nickel orthovanadate (Cmce) | Boltzmann equation in the hybrid HSE06 | relative coherence contribution to the lattice thermal conductivity at room temperature (BTE, HSE06): 4.53 % | mean ratio of phonon linewidth to phonon frequency at room temperature from the Boltzmann equation with HSE06 force constants: 1.66 %
YZnPO (R3̄m) | Boltzmann equation in the hybrid HSE06 | relative coherence contribution to the lattice thermal conductivity at room temperature (BTE, HSE06): 2.71 % | ratio of maximum to minimum directional lattice thermal conductivity at room temperature from the Boltzmann transport equation with HSE06: 1.44 | phonon thermal conductivity κph in the direction where it is lowest, from the Boltzmann equation with HSE06 at room temperature: 6.07 W m-1 K-1 | mean ratio of phonon linewidth to phonon frequency at room temperature from the Boltzmann equation with HSE06 force constants: 2.25 % | directionally averaged HSE06 κL at room temperature: 7.84 W m-1 K-1
yttrium copper sulfide (Y₄CuS₃) (Cmmm) | Boltzmann equation in the hybrid HSE06 | relative coherence contribution to the lattice thermal conductivity at room temperature (BTE, HSE06): 1.15 % | mean ratio of phonon linewidth to phonon frequency at room temperature from the Boltzmann equation with HSE06 force constants: 0.78 %